Task: estimate the HSE06 result for Ba₃GaN₃ (space group P6₃/m).
Answer: theoretical direct band gap 1.29 eV and theoretical electronic band gap Eg with SOC included 1.17 eV

Q: What does r²SCAN give for the (10-1) surface of Cu2(PO4)F (space group C2/c) (ending in O over O and Cu, from the bulk band edges)?
A: The surface ionization potential (IP) is 7.0 eV.

Q: What does r²SCAN give for La2ONBr (space group C2/m)?
A: The zz component of the O electric-field-gradient tensor in its principal axis system is -0.29 ×10²¹ V/m², the O quadrupolar asymmetry parameter ηQ is 0.57, the magnitude of CQ(O) is 0.179 MHz, the highest nuclear quadrupole resonance frequency of oxygen is 0.051 MHz, the zz component of the N electric-field-gradient tensor in its principal axis system is 1.74 ×10²¹ V/m² and the N quadrupolar asymmetry parameter ηQ is 0.71.

Task: estimate the r²SCAN result for La₄O₄Se₃ (space group Amm2).
Answer: DOS effective mass of electrons mde 0.80 mₑ, hole density-of-states effective mass 3.55 mₑ, smallest vertical gap to the next band up among states near the conduction band edge 1.24 eV, lightest principal electron mass 0.10 mₑ, heaviest principal electron mass 3.30 mₑ and energy of the lowest opposite-spin conduction state above the conduction band minimum 0.00 eV

Q: What does r2SCAN with HSE06 band edges give for a Cu antisite on the Li site in LiCuCO₃ (space group P2₁/c)?
A: The ZPL energy for hole capture by the -2 charge state is 2.08 eV, the crossing-point barrier for nonradiative multiphonon hole capture by the center in charge state -2 is 0.28 eV and the free-to-bound emission peak (radiative hole capture, initial q = -2) is 1.07 eV.

Q: What does r²SCAN give for Cu₃(P₂O₇)₂ (space group P1̄)?
A: The ΘCW is -1.3 K.

Q: What does r2SCAN+rVV10 give for Na₄P₂Se₆ (space group Cmce)?
A: The zz component of the P electric-field-gradient tensor in its principal axis system is 0.34 ×10²¹ V/m² and the P quadrupolar asymmetry parameter ηQ is 0.09.

Task: estimate the rVV10 result for Ga₅N₄ (space group R3̄m) (remark: without LO-TO splitting).
Answer: highest optical phonon frequency at Γ 552 cm⁻¹

Task: estimate the r²SCAN result for NaLi₂PbF₈ (space group P2/m).
Answer: magnetic moment 0.1 Bohr magnetons per atom

Q: What does r2SCAN+DMFT at 600 K give for CdVO₃ (space group Pnma)?
A: The share of the density of states projected onto magnetic ions at the poorer edge of that gap is 85 %.

Task: estimate the r²SCAN result for Pt₄B (space group Ccce).
Answer: ε1 at 633 nm -7.5 and imaginary dielectric function ε2(633 nm) 17

Task: estimate the PBEsol result for Cs₂MnCdBr₆ (space group P6̄m2) (2/2 superlattice) (remark: not the ground state).
Answer: volume per atom 33 A^3/atom